DFT results

tetragonal Al5Bi2LaS12 [I41/acd] was studied in DFT (r2SCAN), where its total magnetic moment per atom equals 0.00 μB per atom.

cubic AlRuCoTa [F-43m] was studied in DFT (r2SCAN), where its total magnetic moment per atom equals 0.00 μB per atom.

TmPt3 [Pm-3m] was studied in vdW-DF3-opt2 (remark: 4f moments left out), where its total magnetic moment per atom equals 0.00 μB per atom.

Within r2SCAN+D4, trigonal V2C [P-3m1] is found to have a total magnetic moment per atom of 0.00 μB per atom.

monoclinic CsKNiC4N4 [C2/c] was studied in DFT (r2SCAN), where its total magnetic moment per atom equals 0.00 μB per atom.

trigonal VCrRbCl6 [P-31c] ((0001)-plane biaxial strain: +1.5%) was studied in DFT (r2SCAN), where its total magnetic moment per atom equals 0.67 μB per atom.

Within r2SCAN+rVV10, RbSc3Se4 [P63/mmc] is found to have a total magnetic moment per atom of 0.00 μB per atom.

tetragonal VNbO5 [P4/n] was studied in r2SCAN+U, where its total magnetic moment per atom equals 0.00 μB per atom.

K2NaPuF6 [P21/c] was studied in r2SCAN+U, where its total magnetic moment per atom equals 0.50 μB per atom.

cubic SnGd [Pm-3m] was studied in DFT (r2SCAN), where its total magnetic moment per atom equals 3.79 μB per atom.

rhombohedral NpCsF6 [R-3] was studied in DFT (r2SCAN), where its total magnetic moment per atom equals 0.25 μB per atom.

SrCuV2O7 [Pnma] was studied in r2SCAN+U, where its total magnetic moment per atom equals 0.09 μB per atom.

half-Heusler FeTiSb was studied in DFT (r2SCAN), where its total magnetic moment per atom equals 0.33 μB per atom.

triclinic AlFe3Mg11Ag11O3F39 [P1] was studied in DFT (r2SCAN) (remark: the magnetic order is undecided), where its total magnetic moment per atom equals 0.07 μB per atom.

cubic BiPtYb [F-43m] was studied in r2SCAN+rVV10, where its total magnetic moment per atom equals 0.00 μB per atom.

cubic Cu3Cr [Pm-3m] was studied in DFT (r2SCAN) (remark: not the ground state), where its total magnetic moment per atom equals 1.09 μB per atom.